crystal & space group & theory & result \\
\hline
Mg2BrI3 & Pm & SCAN+rVV10 & cell volume V 195.9 Å³; number of formula units Z 1; volume per atom 32.64 Å³ \\
hexagonal nickel monosulfide & - & LDA & conventional cell volume 49.33 Å³; number of atoms in the cell 4 \\
Ta2RhAu & P4/mmm & r²SCAN & volume of the unit cell 65.72 Å³; number of formula units Z 1 \\
Fe2Pd4SeS3 & Cm & GGA-PBEsol & unit-cell volume 283.1 Å³; number of atoms in the cell 20; volume per atom 14.16 Å³ \\